| compound | symmetry | theory | average distance from the Cd site to its 6 nearest neighbors [angstrom] |
|---|---|---|---|
| Mg2ZnCdO4 | C2/m | r²SCAN | 2.296 |